| formula | functional | remark | refractive index at 633 nm |
|---|---|---|---|
| amorphous Ga29In29Sn28Hf14 oxide | r2SCAN with HSE06's shift | a learned potential made the glass | 2.023 |
| amorphous Sn₂₃.₁Ga₉.₇Mg₃.₂O₆₄ | r2SCAN with HSE06's shift | a learned potential made the glass | 2.008 |
| amorphous Ga₁₆.₇Zn₁₄.₁In₁₂O₅₇.₂ | r2SCAN with HSE06's shift | a learned potential made the glass | 2.014 |
| amorphous Si64N26C10 at 2.445 g/cm³ | r2SCAN with HSE06's shift | a learned potential made the glass; this method failed a lab check: refractive index | 3.272 |
| amorphous B₁₆.₁Zn₁₆.₁Si₉.₁O₅₈.₆ | r2SCAN with HSE06's shift | a learned potential made the glass | 1.636 |
| amorphous Al₃₄.₈La₅.₂O₆₀ | r2SCAN with HSE06's shift | a learned potential made the glass | 1.731 |
| amorphous Zn₃₂.₇Sn₈.₄Ge₃.₁O₅₅.₈ | r2SCAN with HSE06's shift | a learned potential made the glass | 2.034 |
| amorphous In64Zn31W5 oxide | r2SCAN with HSE06's shift | a learned potential made the glass | 2.139 |